1. triclinic Cr1 Nb3 Se6 [P1, No. 1]: r2SCAN rate of change of the band gap with pressure -8.4 meV/GPa, calculated volume deformation potential of the band gap a$_V$ 0.52 eV, calculated hydrostatic deformation potential of the lowest direct gap (dE/d ln V) -0.71 eV, volume scaling exponent of the magnetic moment 1.17, modulus of hydrostatic compression 61.9 GPa
2. orthorhombic F2 N4 Nb1 Sr5 [Amm2, No. 38]: r2SCAN rate of change of the band gap with pressure 16.5 meV/GPa, calculated volume deformation potential of the band gap a$_V$ -1.09 eV, calculated hydrostatic deformation potential of the lowest direct gap (dE/d ln V) 0.79 eV, volume scaling exponent of the magnetic moment -0.03, modulus of hydrostatic compression 66.3 GPa
3. GaAl3O6 [P-1]: r2SCAN rate of change of the band gap with pressure 41.2 meV/GPa, calculated volume deformation potential of the band gap a$_V$ -8.16 eV, calculated hydrostatic deformation potential of the lowest direct gap (dE/d ln V) -8.45 eV, modulus of hydrostatic compression 198 GPa
4. cubic As7 Bi1 Ga8 [F$\bar{4}$3m, No. 216]: r2SCAN rate of change of the band gap with pressure 91.9 meV/GPa, calculated volume deformation potential of the band gap a$_V$ -6.14 eV, modulus of hydrostatic compression 66.8 GPa
5. tetragonal Ba1 O6 Sc2 Sr2 [I4/mmm, No. 139]: r2SCAN rate of change of the band gap with pressure 10.2 meV/GPa, calculated volume deformation potential of the band gap a$_V$ -1.11 eV, calculated hydrostatic deformation potential of the lowest direct gap (dE/d ln V) -1.11 eV, modulus of hydrostatic compression 108 GPa
6. monoclinic C$_7$H$_8$N$_4$S [P2$_1$, No. 4]: r²SCAN+rVV10 rate of change of the band gap with pressure -144 meV/GPa, calculated volume deformation potential of the band gap a$_V$ 1.61 eV, calculated hydrostatic deformation potential of the lowest direct gap (dE/d ln V) 0.95 eV, modulus of hydrostatic compression 11.2 GPa
7. orthorhombic As1 Ca1 Sb1 Sr1 Zn1 [Cmc2$_1$, No. 36]: r²SCAN+rVV10 rate of change of the band gap with pressure -37.4 meV/GPa, calculated volume deformation potential of the band gap a$_V$ 1.77 eV, modulus of hydrostatic compression 47.4 GPa
8. Cs2YbCl4 [I4/mmm]: r²SCAN+rVV10 rate of change of the band gap with pressure 124 meV/GPa, calculated volume deformation potential of the band gap a$_V$ -2.76 eV, calculated hydrostatic deformation potential of the lowest direct gap (dE/d ln V) -2.76 eV, modulus of hydrostatic compression 22.4 GPa
9. ScCr(BO3)2 [R-3]: r²SCAN+U rate of change of the band gap with pressure 6.4 meV/GPa, calculated volume deformation potential of the band gap a$_V$ -1.21 eV, calculated hydrostatic deformation potential of the lowest direct gap (dE/d ln V) -1.40 eV, volume scaling exponent of the magnetic moment 0.14, modulus of hydrostatic compression 187 GPa
10. Ba3CuSb2O9 [Cmc21]: r2SCAN rate of change of the band gap with pressure 20.0 meV/GPa, calculated volume deformation potential of the band gap a$_V$ -2.41 eV, calculated hydrostatic deformation potential of the lowest direct gap (dE/d ln V) -2.41 eV, volume scaling exponent of the magnetic moment 0.13, modulus of hydrostatic compression 120 GPa